{"formula": "Pb2O3", "sg": "R-3c", "xc": "r2SCAN meta-GGA", "calculated least direct gap with spin-orbit coupling [eV]": 1.35}
{"formula": "FeCoGa", "sg": "I4mm", "xc": "LDA (VWN)", "calculated band gap [eV]": 0.00}
{"formula": "SrIrGa2", "sg": "Cmcm", "xc": "r2SCAN meta-GGA", "electrons per atom (filled shells, Ir 5d)": 8.2, "band centre from the Fermi level (filled shells, Ir 5d) [eV]": -2.60, "electrons per atom (filled shells, Ga 4s)": 1.2, "band centre from the Fermi level (filled shells, Ga 4s) [eV]": -6.51, "electrons per atom (filled shells, Ga 4p)": 2.3, "band centre from the Fermi level (filled shells, Ga 4p) [eV]": -2.99}
{"formula": "hexagonal ZnO(0001)B on a trigonal SnS2(0001) substrate, fit 2", "xc": "r2SCAN+rVV10 with HSE06 band edges", "valence offset (film less substrate) [eV]": 0.957, "conduction offset (film less substrate) [eV]": 1.20}
{"formula": "Sr3Pt4Sb4", "sg": "Immm", "xc": "r2SCAN+rVV10", "reflectance (450 nm) [%]": 34, "reflectance (550 nm) [%]": 40, "reflectance (633 nm) [%]": 41, "reflectance (650 nm) [%]": 42}
{"formula": "Ba2Zr6BCl17", "sg": "I4/m", "case": "temp. 600 K", "xc": "r2SCAN+rVV10", "lattice thermal conductivity within one 100 nm grain (a) [W/(m K)]": 0.37, "lattice thermal conductivity within one 100 nm grain (b) [W/(m K)]": 0.37, "lattice thermal conductivity within one 100 nm grain (c) [W/(m K)]": 0.48}
{"formula": "Sc5SiS4", "sg": "I4/m", "case": "(110) face, 5.8 Å thick film", "xc": "DFT-LDA", "calculated band gap [eV]": 0.00}
{"formula": "LaAgCdSb2", "sg": "P3m1", "case": "under 1 GPa pressure", "xc": "r2SCAN meta-GGA", "lowest optical phonon at the zone centre (negative if imaginary) [cm⁻¹]": 43.78}
{"formula": "BaSi2", "sg": "P4_332", "case": "neutral N interstitial defect (N_i), 24-atom host supercell", "xc": "rev-vdW-DF2", "calculated gap between filled and empty levels [eV]": 0.000}
{"formula": "TiW", "sg": "P2_1/m", "xc": "r2SCAN meta-GGA", "resistivity times mean free path along worst axis [×10⁻¹⁶ Ω m²]": 9.49}
{"formula": "NiAs-type CoSe", "sg": "P63/mmc", "xc": "r2SCAN+rVV10", "remark": "the magnetic order is undecided", "largest atomic moment [μB]": 1.50, "magnetisation [T]": 0.52, "size of the spin polarisation at Fermi level [%]": 9, "lead of parallel spins over the best other order [meV per magnetic atom]": 8.7}
{"formula": "Fe6CoSi", "sg": "P4/mmm", "case": "(110) plane strained biaxially by +0.5%", "xc": "GGA-PBEsol", "net magnetic moment [μB per atom]": 1.76}
{"formula": "Ti3STe5", "sg": "P3m1", "case": "(0001) plane strained biaxially by +3%", "xc": "r2SCAN+D3(BJ)", "density of states within about 0.2 eV of the Fermi level [states/eV per atom]": 0.458, "energy relative to the unstrained cell [meV/atom]": 13.38, "mean in-plane stress, positive in tension [GPa]": 2.614}
{"formula": "Cs4RbAg3F12", "sg": "I4/mmm", "xc": "r2SCAN meta-GGA", "magnetisation [T]": 0.061, "spin polarisation at Fermi level [%]": -16}
{"formula": "CaYPd4Al2", "sg": "P-6m2", "xc": "r2SCAN meta-GGA", "plasma frequency [eV]": 5.25, "rms Fermi velocity [×10⁵ m/s]": 6.32, "resistivity times mean free path [×10⁻¹⁶ Ω m²]": 12.3, "lowest plasma frequency [eV]": 4.20, "highest plasma frequency [eV]": 5.70, "resistivity times mean free path along best axis [×10⁻¹⁶ Ω m²]": 10.5}
{"formula": "La2Cu4GaSn3", "sg": "P-4m2", "xc": "r2SCAN meta-GGA", "field gradient Vzz (La) [×10²¹ V/m²]": 5.03, "field gradient's asymmetry (La)": 0.33, "quadrupole coupling size (La) [MHz]": 25.1, "highest NQR line (La) [MHz]": 5.31, "field gradient Vzz (Ga) [×10²¹ V/m²]": -7.34, "field gradient's asymmetry (Ga)": 0.00}
{"formula": "HfAuIn", "sg": "F-43m", "xc": "r2SCAN meta-GGA", "static dielectric constant": 21.9}
{"formula": "film of rhombohedral Ba2BiSbO6(10-14) on tetragonal CuInS2(101)", "xc": "r2SCAN+rVV10", "work of separation [J/m²]": 1.05, "shortest distance across [Å]": 2.09, "interface dipole [eV]": -1.26}
{"formula": "Ca2Sc3Sb4", "sg": "P2_1/c", "xc": "r2SCAN+rVV10", "elastic constant (C44) [GPa]": 36.7, "elastic constant (C55) [GPa]": 35.7, "elastic constant (C66) [GPa]": 43.4, "elastic constant (C15) [GPa]": 10.4, "elastic constant (C25) [GPa]": -1.6, "elastic constant (C35) [GPa]": 8.9}
{"formula": "Cu2HgSnSe3S", "sg": "Cm", "case": "electrons in the conduction band", "xc": "r2SCAN with spin–orbit coupling", "remark": "The undoped crystal's own electrons and holes change the coefficient by 10 μV/K or more up to 10¹⁸ per cm³ at 300 K, up to 10¹⁹ at 600 K and up to 10²⁰ at 900 K, and the second set's often at heavier doping and lower temperature too. Those values hang on the gap, and on giving electrons and holes the same relaxation time. r2SCAN can close a real gap. HSE06 gives these bands a gap of 0.40 eV", "Seebeck coefficient at 900 K (doping 1e+18 per cm³) [μV/K]": -66, "Seebeck coefficient at 900 K (doping 1e+19 per cm³) [μV/K]": -83, "Seebeck coefficient at 900 K (doping 1e+20 per cm³) [μV/K]": -128}
{"formula": "Mo5As4", "sg": "I4/m", "xc": "r2SCAN meta-GGA", "mean Bader charge (Mo) [e]": 0.52, "mean Bader charge (As) [e]": -0.65}
{"formula": "Ti2Ge2F15", "sg": "P3", "case": "(10-10) face", "xc": "r2SCAN+U+rVV10", "surface energy [J/m²]": 0.13}
{"formula": "KInF4", "sg": "Pnma", "xc": "r2SCAN meta-GGA", "energy above hull [meV/atom]": 1, "cohesive energy [eV/atom]": 4.06, "density [g/cm³]": 3.78}
{"formula": "Sc2IrPdAl4", "sg": "Amm2", "xc": "r2SCAN meta-GGA", "formation energy [eV per atom]": -0.86}
{"formula": "NaErO2", "sg": "C2/c", "case": "Na interstitial (Na_i), growth conditions giving the lowest defect formation energy", "xc": "r2SCAN with HSE06 band edges", "remark": "further charges may be stable", "formation energy with Fermi level in mid gap [eV]": 1.00}
{"formula": "Nb4CoAs", "sg": "P4/mcc", "xc": "r2SCAN meta-GGA", "interband ε2 (0.5 eV)": 82, "interband ε2 (0.75 eV)": 50, "interband ε2 (1 eV)": 45, "interband ε2 (1.25 eV)": 40, "interband ε2 (1.5 eV)": 38, "interband ε2 (2 eV)": 32}
{"formula": "AgZn2GaO4", "sg": "I-42m", "case": "N replacing O (NO)", "xc": "r2SCAN with HSE06 band edges", "remark": "further charges may be stable", "transition level above valence band (+1/0) [eV]": 0.59, "transition level below conduction band (+1/0) [eV]": 1.05}
{"formula": "Ti2MoGe6", "sg": "C222", "case": "-0.5% biaxial strain in the (001) plane", "xc": "HSE06 hybrid DFT", "density of states within about 0.2 eV of the Fermi level [states/eV per atom]": 0.245, "energy relative to the unstrained cell [meV/atom]": 0.797, "mean in-plane stress, positive in tension [GPa]": -1.723}
{"formula": "Ca5Bi3F", "sg": "I4/mcm", "case": "vacancy on the Bi sublattice (VBi), 8h site at (0.34, 0.84, 0), under the most favorable growth conditions for the defect", "xc": "r2SCAN+rVV10 with HSE06 band edges", "remark": "further charges may be stable", "formation energy with Fermi level in mid gap [eV]": 0.97}
{"formula": "Ag2CuBrCl2", "sg": "Cmc2_1", "xc": "r2SCAN+rVV10", "field gradient Vzz (Br) [×10²¹ V/m²]": -20.5, "field gradient's asymmetry (Br)": 0.50, "quadrupole coupling size (Br) [MHz]": 153, "highest NQR line (Br) [MHz]": 79.7, "field gradient Vzz (Cl) [×10²¹ V/m²]": 7.88, "field gradient's asymmetry (Cl)": 0.59}
{"formula": "WN2", "sg": "Fd-3m", "case": "interstitial H, in the growth that favours it most", "xc": "r2SCAN with HSE06 band edges", "formation energy with Fermi level in mid gap [eV]": -0.20}
{"formula": "CdBeTe2", "sg": "Pna2_1", "xc": "r2SCAN+rVV10 and r2SCAN", "largest longitudinal e [C/m²]": 0.07, "largest longitudinal d [pC/N]": 1.4, "largest shear d [pC/N]": 3.1, "size of hydrostatic d [pC/N]": 0.7, "largest longitudinal g [mV m/N]": 15.9, "largest thickness coupling k2 [%]": 0.1}